Within r2SCAN meta-GGA, Ca2Mn5In3 [I4/mmm] (remark: the magnetic order is undecided) is found to have a total magnetic moment of 11.92 μB per formula unit.
Within r2SCAN meta-GGA, orthorhombic NaMoO2(AsO4) [Pna2_1, orthorhombic] is found to have a total magnetic moment of 0.00 μB per formula unit.
Within r2SCAN+rVV10, tetragonal SrBeSbH [P4/nmm, tetragonal] is found to have a total magnetic moment of 0.00 μB per formula unit.
TiIrSi [Pnma] was studied in r2SCAN meta-GGA, where its total magnetic moment equals 0.00 μB per formula unit.
Within r2SCAN meta-GGA, tetragonal Cr-Pt-Al compound CrPt9Al2 [P4/mmm, tetragonal] is found to have a total magnetic moment of 0.00 μB per formula unit.
LiIrS2 [R-3m] was studied in r2SCAN meta-GGA, where its total magnetic moment equals 0.00 μB per formula unit.
Within DFT-LDA, Ba3IrO7 [P4/mbm] is found to have a total magnetic moment of 0.50 μB per formula unit.
Within r2SCAN meta-GGA, LiYCu2O4 [P4/mmm] is found to have a total magnetic moment of 0.00 μB per formula unit.
Within r2SCAN+rVV10, Sr(C3HO4N4)2·4H2O [C2/c] is found to have a total magnetic moment of 0.00 μB per formula unit.
hexagonal Rh-Tl-Pb compound Rh3Tl2Pb [P-6m2, hexagonal] was studied in r2SCAN meta-GGA, where its total magnetic moment equals 0.00 μB per formula unit.
tetragonal Ir-Co-Ga compound Ir2CoGa [P4/mmm, tetragonal] was studied in OFR2 (remark: not the ground state), where its total magnetic moment equals 1.49 μB per formula unit.
rhombohedral Tl2GeTeO6 [R3, rhombohedral] was studied in r2SCAN meta-GGA, where its total magnetic moment equals 0.00 μB per formula unit.
Within r2SCAN meta-GGA, monoclinic Fe-Pd-Sn compound Fe2Pd8Sn [C2/m, monoclinic] is found to have a total magnetic moment of 8.22 μB per formula unit.
Within r2SCAN+rVV10, rhombohedral KErTe2 (potassium erbium telluride) [R-3m, rhombohedral] (remark: 4f moments left out) is found to have a total magnetic moment of 0.00 μB per formula unit.
MnCuZnGa [F-43m] was studied in r2SCAN meta-GGA, where its total magnetic moment equals 3.65 μB per formula unit.
orthorhombic lithium manganese dioxide [Imma, orthorhombic] was studied in r2SCAN+U, where its total magnetic moment equals 0.14 μB per formula unit.
Within r2SCAN meta-GGA, orthorhombic KNaMn2F7 (potassium sodium manganese fluoride) [Imma, orthorhombic] (remark: another spin order may be lower) is found to have a total magnetic moment of 9.00 μB per formula unit.
cubic Cs-K-Bi compound CsK2Bi [Fm-3m, cubic] was studied in r2SCAN meta-GGA, where its total magnetic moment equals 0.00 μB per formula unit.
Within r2SCAN meta-GGA, tetragonal TlSr4O5 (thallium strontium oxide) [I4/m, tetragonal] is found to have a total magnetic moment of 0.00 μB per formula unit.
Within DFT (PBEsol), tetragonal Co-Rh-Al compound CoRhAl2 [P4/mmm, tetragonal] is found to have a total magnetic moment of 0.17 μB per formula unit.
Within r2SCAN meta-GGA, cubic SrPdSi (strontium palladium silicide) [P2_13, cubic] is found to have a total magnetic moment of 0.00 μB per formula unit.
cubic Ba-Pt-Zn compound Ba3Pt4Zn4 [I-43m, cubic] was studied in r2SCAN meta-GGA, where its total magnetic moment equals 0.00 μB per formula unit.
Within DFT-LDA, cubic MnNiS2 (manganese nickel sulfide) [Fd-3m, cubic] (remark: another spin order may be lower) is found to have a total magnetic moment of 2.87 μB per formula unit.
Within HSE06 hybrid DFT, tetragonal CuIn3Sb2Te2 [P-4m2, tetragonal] is found to have a total magnetic moment of 0.00 μB per formula unit.